DFT results

* YMn3SnB (P6/mmm): r²SCAN formation energy -0.27 eV atom⁻¹
* Y6Ge2SbTe3 (C2/m): r2SCAN+rVV10 formation energy -1.48 eV atom⁻¹
* GaCrTaO₆ (P4₂nm): r²SCAN formation energy -2.46 eV atom⁻¹
* AuF₅ (C2/c): r2SCAN+rVV10 formation energy -0.88 eV atom⁻¹